Simulation summary

BiCu2Y5 in I4/mcm
functional: r²SCAN
main component Vzz of the EFG tensor at Cu: 2.49 ×10²¹ V/m²
Cu quadrupolar asymmetry parameter ηQ: 0.02
Cu quadrupolar coupling constant CQ (absolute value): 13.2 MHz
highest Cu NQR frequency: 6.61 MHz
main component Vzz of the EFG tensor at Bi: -9.41 ×10²¹ V/m²
Bi quadrupolar asymmetry parameter ηQ: 0.00